Task: estimate the PBE+D3(BJ) result for As$_2$Si$_3$O$_9$ (P6$_3$/m).
Answer: volume of the conventional unit cell (28 atoms) 377.8 Å³ and volume per atom 13.49 Å³

Task: estimate the TM result for ZrAuAg (I4mm).
Answer: volume of the conventional unit cell (Z = 2) 110.5 Å³ and volume per atom 18.42 Å³

Q: What does r2SCAN give for AuCoO$_2$ (R$\bar{3}$m)?
A: The volume of the conventional unit cell (hexagonal axes, 12 atoms) is 131.8 Å³ and the volume per atom is 10.98 Å³.

Q: What does r2SCAN give for Pd$_3$Cu$_7$ (C2/m)?
A: The volume of the conventional unit cell is 251.5 Å³ and the number of atoms in the cell is 20.